{"compound": "C₂₄H₃₀B₂N₂O₂", "space_group": "P1̄", "method": "r2SCAN+rVV10 shifted to the HSE06 gap", "computed blueshift of the absorption onset from the bandgap [eV]": 0.00, "optical absorption edge at 10 μm⁻¹ (direct transitions only) [eV]": 2.44, "coefficient of direct absorption for 589 nm light [per μm]": 0.00, "ideal solar cell efficiency for a 0.5 μm thick absorber with direct absorption only [%]": 8.7}
{"compound": "TlPdI₂Br₆", "space_group": "P1", "method": "r2SCAN+rVV10 shifted to the HSE06 gap", "computed blueshift of the absorption onset from the bandgap [eV]": 0.24, "optical absorption edge at 10 μm⁻¹ (direct transitions only) [eV]": 1.18, "coefficient of direct absorption for 589 nm light [per μm]": 17, "ideal solar cell efficiency for a 0.5 μm thick absorber with direct absorption only [%]": 24.4}